First-principles data

- CuMnO3F (space group C2/m, no. 12): r2SCAN+U energy above hull 159 meV/atom, states at Fermi level 0.10 per eV per atom, unenhanced Sommerfeld coefficient 1.38 mJ/(mol K²), density 5.38 g/cm³
- Co3N (space group P6322, no. 182), (10-10) biaxial strain, ε∥ = +1.6%, ε⊥ = 0: PBEsol+DMFT electronic heat capacity coefficient γ 44.64 mJ/(mol K²)
- Ni10Si2SeS3 (space group Amm2, no. 38): PBEsol+DMFT electronic heat capacity coefficient γ 25.63 mJ/(mol K²)
- Sr2Ag4Ga3Al (space group P-4m2, no. 115): r²SCAN energy above hull 57 meV/atom, cohesive energy 3.02 eV/atom, states at Fermi level 0.44 per eV per atom, unenhanced Sommerfeld coefficient 10.4 mJ/(mol K²), density 6.42 g/cm³
- Zr6Pt7Al16 (space group Fm-3m, no. 225): r²SCAN vibrational entropy (50 K) 67 J/(mol K), vibrational entropy (100 K) 241 J/(mol K), vibrational entropy (200 K) 568 J/(mol K), vibrational entropy (298 K) 815 J/(mol K), vibrational entropy (600 K) 1290 J/(mol K), vibrational entropy (1000 K) 1653 J/(mol K)
- LaSc3Zn4 (space group P4/mmm, no. 123): r²SCAN energy above hull 64 meV/atom, cohesive energy 3.06 eV/atom, states at Fermi level 0.88 per eV per atom, unenhanced Sommerfeld coefficient 16.56 mJ/(mol K²), density 5.41 g/cm³
- Ru3CrN4 (space group R-3m), on the lattice of Ti3CrN4: PBEsol+DMFT electronic heat capacity coefficient γ 49.456 mJ/(mol K²)
- NbWIr2 (space group Pmmm, no. 47): r²SCAN energy above hull 55 meV/atom, cohesive energy 7.60 eV/atom, states at Fermi level 0.64 per eV per atom, unenhanced Sommerfeld coefficient 6.00 mJ/(mol K²), density 17.89 g/cm³, formation energy with spin-orbit coupling -0.428 eV/atom
- TiV2B2 (space group P4/mbm, no. 127): r²SCAN energy above hull 92 meV/atom, cohesive energy 5.96 eV/atom, states at Fermi level 0.65 per eV per atom, unenhanced Sommerfeld coefficient 7.70 mJ/(mol K²), density 5.51 g/cm³
- PdNi2In (space group P4/mmm, no. 123): PBEsol+DMFT electronic heat capacity coefficient γ 28.368 mJ/(mol K²)
- VO (space group Pmmn, no. 59): harmonic phonons (r2SCAN+U, with PBEsol+U's Born charges) ratio of the lowest phonon gap's upper edge to its lower (1 if there is no gap) by r2SCAN+U 1.15, zero-point energy by r2SCAN+U 64.6 meV per atom, vibrational entropy at 298 K by r2SCAN+U 34.0 J/(mol K), harmonic heat capacity at 298 K by r2SCAN+U 39.2 J/(mol K) [expt.: VO (B1, Fm-3m): standard entropy 38.9 J/(mol K) (298 K); VO (Fm-3m): heat capacity 45.4 J/(mol K) (298 K)]
- IrCoAl2 (space group P4/mmm): PBEsol+DMFT electronic heat capacity coefficient γ 5.460 mJ/(mol K²)
- W2ZrMoS8 (space group P3m1): PBEsol+DMFT electronic heat capacity coefficient γ 2.78 mJ/(mol K²)
- CaPtCd (space group Pnma): r²SCAN energy above hull 0.0 meV/atom, cohesive energy 3.74 eV/atom, states at Fermi level 0.34 per eV per atom, unenhanced Sommerfeld coefficient 2.40 mJ/(mol K²), density 8.72 g/cm³, formation energy with spin-orbit coupling -0.756 eV/atom
- BiRhTe (space group P21/c, no. 14): r²SCAN energy above hull 6 meV/atom, cohesive energy 3.74 eV/atom, states at Fermi level 0.23 per eV per atom, unenhanced Sommerfeld coefficient 1.62 mJ/(mol K²), density 9.93 g/cm³, formation energy with spin-orbit coupling -0.378 eV/atom [expt.: BiRhTe (pyrite type): density 10.61 g/cm³ (298 K, X-ray density)]
- amorphous silicon zirconium oxynitride (Si0.92Zr0.08O1.53N0.313): r2SCAN+rVV10 (remark: a learned potential made the glass) vibrational entropy at 300 K 1.60 k_B per atom, zero-point energy 103 meV/atom
- InH2 (space group P1, no. 1): r2SCAN+rVV10 energy above hull 75 meV/atom, cohesive energy 2.37 eV/atom, states at Fermi level 0.17 per eV per atom, unenhanced Sommerfeld coefficient 1.23 mJ/(mol K²), density 3.65 g/cm³
- LaAu9Bi2 (space group R-3m, no. 166): r²SCAN energy above hull 36 meV/atom, cohesive energy 3.53 eV/atom, states at Fermi level 0.39 per eV per atom, unenhanced Sommerfeld coefficient 11.0 mJ/(mol K²), density 15.12 g/cm³, formation energy with spin-orbit coupling -0.243 eV/atom
- Ca3Sn (space group P63/m, no. 176): r²SCAN energy above hull 48 meV/atom, cohesive energy 2.90 eV/atom, states at Fermi level 0.30 per eV per atom, unenhanced Sommerfeld coefficient 2.80 mJ/(mol K²), density 3.13 g/cm³, formation energy with spin-orbit coupling -0.527 eV/atom
- MoO(P2O7) (space group C2/m, no. 12): r2SCAN+rVV10 vibrational entropy (50 K) 11 J/(mol K), vibrational entropy (100 K) 41 J/(mol K), vibrational entropy (200 K) 110 J/(mol K), vibrational entropy (298 K) 172 J/(mol K), vibrational entropy (600 K) 316 J/(mol K), vibrational entropy (1000 K) 442 J/(mol K)
- LaRhPt2 (space group R-3m, no. 166): r²SCAN energy above hull 16 meV/atom, cohesive energy 6.07 eV/atom, states at Fermi level 0.66 per eV per atom, unenhanced Sommerfeld coefficient 6.24 mJ/(mol K²), density 13.91 g/cm³, formation energy with spin-orbit coupling -0.878 eV/atom
- SrMgGe (space group P4/nmm, no. 129): r²SCAN isochoric heat capacity (50 K) 25.2 J/(mol K), isochoric heat capacity (100 K) 51.0 J/(mol K), isochoric heat capacity (200 K) 66.9 J/(mol K), isochoric heat capacity (298 K) 71.1 J/(mol K), isochoric heat capacity (600 K) 73.8 J/(mol K), isochoric heat capacity (1000 K) 74.4 J/(mol K)
- chalcopyrite AgAlSe2 (space group I-42d, no. 122): r2SCAN, harmonic, at constant volume harmonic heat capacity at 298 K by r2SCAN 92.4 J/(mol K)
- Li4Au2InAl (space group P-4m2, no. 115): r²SCAN energy above hull 0.0 meV/atom, cohesive energy 2.92 eV/atom, states at Fermi level 0.29 per eV per atom, unenhanced Sommerfeld coefficient 5.52 mJ/(mol K²), density 7.38 g/cm³, formation energy with spin-orbit coupling -0.542 eV/atom
- CuInTe2 (space group I-42d): PET-OMAD-S (machine-learned potential) mean linear thermal expansion coefficient at 300 K 7.627 10⁻⁶/K, mean Grüneisen parameter at 300 K 0.822, heat capacity at constant pressure at 300 K 97.28 J/(mol K), entropy at 298.15 K 175.92 J/(mol K) [expt.: linear thermal expansion coefficient 7.1 10⁻⁶/K, standard entropy 180.8 J/(mol K) (298 K, integrated from measured Cp, low-temperature calorimetry)]
- La2NiGe2 (space group C2/m, no. 12): r²SCAN energy above hull 54 meV/atom, cohesive energy 4.85 eV/atom, states at Fermi level 0.69 per eV per atom, unenhanced Sommerfeld coefficient 8.10 mJ/(mol K²), density 6.97 g/cm³
- MgV3N (space group Pm-3m, no. 221): PBEsol+DMFT electronic heat capacity coefficient γ 38.410 mJ/(mol K²)
- Ba2SrCaRh (space group P4/mmm, no. 123): r²SCAN energy above hull 83 meV/atom, cohesive energy 2.81 eV/atom, states at Fermi level 0.58 per eV per atom, unenhanced Sommerfeld coefficient 6.85 mJ/(mol K²), density 3.83 g/cm³
- YSc5Ag4 (space group P4/mmm, no. 123): r²SCAN energy above hull 45 meV/atom, cohesive energy 3.76 eV/atom, states at Fermi level 0.78 per eV per atom, unenhanced Sommerfeld coefficient 18.4 mJ/(mol K²), density 5.71 g/cm³
- Ca2Au2Sn (space group Immm, no. 71): r²SCAN energy above hull 27 meV/atom, cohesive energy 3.66 eV/atom, states at Fermi level 0.27 per eV per atom, unenhanced Sommerfeld coefficient 3.20 mJ/(mol K²), density 8.03 g/cm³, formation energy with spin-orbit coupling -0.805 eV/atom
- roquesite (CuInS2): r²SCAN isochoric heat capacity (50 K) 30.8 J/(mol K), isochoric heat capacity (100 K) 57.2 J/(mol K), isochoric heat capacity (200 K) 83.2 J/(mol K), isochoric heat capacity (298 K) 91.6 J/(mol K), isochoric heat capacity (600 K) 97.6 J/(mol K), isochoric heat capacity (1000 K) 98.8 J/(mol K)
- CuAu3In8 (space group Pm-3m, no. 221): GGA-PBEsol mean linear thermal expansion coefficient at 300 K 18.00 10⁻⁶/K, mean Grüneisen parameter at 300 K 2.138, heat capacity at constant pressure at 300 K 305.9 J/(mol K), entropy at 298.15 K 544.3 J/(mol K)